First-principles data

We ran MACE-MPA-0 (machine-learned potential) on VCoSi [P-62m] and found that its frequency of the lowest Γ-point optical mode (negative values denote imaginary frequencies) is 118.1 1/cm.